At the r2SCAN meta-GGA level, Ni2FeS3 in C222_1, No. 20 shows an atomic volume of 14.5 Å³/atom. According to r²SCAN+rVV10, Cs2KRhI6 in Fm-3m, No. 225 has an atomic volume of 42.0 Å³/atom. At the r2SCAN meta-GGA level, i-MAX Sc2Mo4Al3C3 shows an atomic volume of 14.2 Å³/atom. At the r2SCAN meta-GGA level, Pr2Fe2O3S2 in I4/mmm, No. 139 shows an atomic volume of 16.0 Å³/atom. According to r²SCAN+U, BeCoSi2O6 in Ibam has an atomic volume of 12.3 Å³/atom. According to HSE06 hybrid DFT, RhAuAg4 in Pmmm, No. 47 has an atomic volume of 17.1 Å³/atom. At the HSE06 hybrid DFT level, MnPd2Pb in Fm-3m, No. 225 (biaxially strained by +1.2% in the (001) plane) shows an atomic volume of 17.6 Å³/atom. At the r2SCAN meta-GGA level, MnAu12Zn3 in P-6m2, No. 187 shows an atomic volume of 16.7 Å³/atom.